| formula | space group | functional | result |
|---|---|---|---|
| AuMoN | P3m1 | r2SCAN | conventional cell volume 78.24 Å³; number of formula units Z 2; volume per atom 13.04 Å³ |
| Ru2TiGe | Fm-3m | r2SCAN+rVV10 | conventional cell volume (Z = 4) 218.7 Å³; volume per atom 13.67 Å³ |